Computed values

1. Tl$_{3}$Sc$_{2}$InTe$_{6}$ in C2/m, #12: r2SCAN+rVV10 centroid of the occupied In 5s PDOS (E$_{F}$ = 0) -6.23 eV, In 5p electron count per atom (filled states) 1.7, Te 5s electron count per atom (filled states) 1.7, centroid of the occupied Te 5s PDOS (E$_{F}$ = 0) -11.18 eV, Te 5p electron count per atom (filled states) 4.5, centroid of the occupied Te 5p PDOS (E$_{F}$ = 0) -2.58 eV